Simulation summary

formula & symmetry & theory & remark & highest optical phonon frequency at Γ [cm-1] \\
\hline
AsP3O4F4 & P1 & r2SCAN+D3(BJ) & without LO-TO splitting & 931 \\